With PBEsol, we obtain for Cd1 Mg1 Te2 (space group P3m1, #156) a calculated energy gap of 1.3 eV.